Simulation summary

crystal; space group; method; result
Y2SrS4; Cmcm, orthorhombic; r2SCAN+rVV10 shifted to the HSE06 gap; "refractive index at 589 nm (along a) 2.48; refractive index at 589 nm (along b) 2.46; refractive index at 589 nm (along c) 2.44"
PaScMg2N4; P2/m, monoclinic; r2SCAN shifted to the HSE06 gap; "refractive index at 589 nm (nearly perpendicular to the bc plane) 2.51; refractive index at 589 nm (along b) 2.71; refractive index at 589 nm (at 9° from c) 2.72"